Task: estimate the r²SCAN+rVV10 result for Cs2Mo3As3 (space group P-6m2).
Answer: absorption of a small sphere in water (400 to 700 nm) 10 μm²/μm³ and absorption of a small sphere in water (700 to 1350 nm) 2.6 μm²/μm³